Li$_7$Zn (Fm$\bar{3}$m) by PET-OMAD-S (machine-learned potential) → unit-cell volume (Z = 4) 563.3 Å³, volume per atom 17.60 Å³